Simulation summary

r2SCAN+rVV10 run on a-Si-Y-B-O-N (cation ratio Si:Y:B = 45:35:20, N/(N+O) = 0.2) (remark: a learned potential made the glass) finished: vibrational entropy at 300 K = 1.90 k_B per atom, ZPVE = 95.3 meV/atom